Q: What does r2SCAN give for Mg3Ni2Sn3 (Cmcm)?
A: The imaginary part of the dielectric constant due to interband transitions at 3 eV is 17 and the imaginary part of the dielectric constant due to interband transitions at 5 eV is 6.7.